Simulation summary

Formula	Symmetry	Case	Theory	Remark	Result
amorphous La2Si2O7	-	Pt on Si's site, mean over sites	HSE06 hybrid DFT	this method failed its lab check; a learned potential made the glass	(+1/0) donor level above the valence band 1.11 eV; (+1/0) donor level below the conduction band 4.72 eV; (0/-1) acceptor level above the valence band 1.99 eV; (0/-1) acceptor level below the conduction band 3.85 eV; (-1/-2) double acceptor level above the valence band 2.50 eV; (-1/-2) double acceptor level below the conduction band 3.33 eV
baddeleyite-type HfO2	-	Sc_Hf–N_O	r2SCAN meta-GGA	-	(+2/+1) double donor level above the valence band 0.83 eV; (+1/-2) transition level above the valence band 1.33 eV
SnSrO3	Cmcm	Li_Sr	r²SCAN with HSE06 band edges	further charges may be stable	(0/-1) acceptor level above the valence band 1.11 eV; (0/-1) acceptor level below the conduction band 3.02 eV
W2BaTeO9	P21	W_Te	HSE06 hybrid DFT	further charges may be stable	(+2/+1) double donor level above the valence band 3.18 eV; (+2/+1) double donor level below the conduction band 1.43 eV; (+1/0) donor level above the valence band 3.54 eV; (+1/0) donor level below the conduction band 1.07 eV; (0/-2) transition level above the valence band 4.14 eV